DFT results

When NdRu2Si2 in I4/mmm is calculated with DFT (r2SCAN), the maximum ρλ over the transport axes is 18.2 ×10⁻¹⁶ Ω m².